DFT results

Compound, Space group, Theory, Remark, Total spin moment [μB per formula unit]
Co3Al2, R-3m, HSE06, another spin order may be lower, 4.98
Cd₁₄TiSe₁₆, Pma2, r2SCAN+rVV10, -, 0.00
Ca2MnNiO5, Ima2, r²SCAN, another spin order may be lower, 1.00
Ag₂CoAl₃, P3m1, WC, another spin order may be lower, 0.94